| Crystal | Symmetry | System | Theory | Remark | Result |
|---|---|---|---|---|---|
| Ba2UTaS6 | R-3m | - | r2SCAN+rVV10 | - | density of states at the Fermi level with spin-orbit coupling 0.26 per eV per atom |
| Cs2HI | P4/mbm | - | PBEsol | - | electron effective mass 0.60 m_0 |
| non-crystalline silicon-boron-nitrogen (11 at.% Si, 80 at.% B and 9 at.% N, mass density 1.850 g cm⁻³) | - | - | r2SCAN+rVV10 | a learned potential made the glass | isotropic pressure -4.6 GPa |
| GaAlP2 | R3m | at 300 K | r2SCAN | - | median mean free path Λ of thermal energy carriers 380 nm; median v_g of heat-carrying phonons 3.6 km/s; median lifetime of heat-carrying phonons 97 ps |